Computed values

r²SCAN predicts that KZn₄P₃ (R3̄m) has a conventional cell volume (hexagonal axes, 24 atoms) of 477.5 Å³.
PBE predicts that Er₂Ir₃Si₅ (Ibam) has a conventional cell volume of 662.4 Å³ and a number of formula units Z of 4.